Calculated properties

At the r2SCAN+rVV10 level, Sb2S6O21 (space group P-1) shows an electron mass (at 20° from a) of 2.1 m_e, an electron mass (at 9° from b) of 4.2 m_e and an electron mass (at 19° from the normal to the ab plane) of 7.1 m_e.
According to DFT (r2SCAN), Y2MgZr3N6 (space group C2/m) has a shear modulus of 150 GPa, a Young's modulus of 363 GPa, a Poisson ratio of 0.21, a density of 6.11 g/cm³, a hydrostatic bulk modulus of 208 GPa and a universal anisotropy index of 0.01.